First-principles data

SrMgB2O5 (space group P21/c) was studied in r2SCAN, where its hole effective mass along the b axis equals 2.4 m_e and its effective mass of holes in the c direction equals 9.4 m_e.
Within r2SCAN, Rb2NaZrOF5 (space group I4mm, no. 107) is found to have a hole effective mass in the ab plane of 4.8 m_e and an effective mass of holes in the c direction of 13 m_e.
Within r2SCAN+rVV10, K3PmAc2S6 (space group C2/m, no. 12) is found to have a hole mass 28° off [101] of 2.2 m_e, a hole effective mass along the b axis of 2.6 m_e and a hole mass 13° off [10−1] of 4.2 m_e.
TlGeRuO6 (space group P312, no. 149) was studied in r2SCAN, where its hole effective mass in the ab plane equals 2.7 m_e and its effective mass of holes in the c direction equals 3.2 m_e.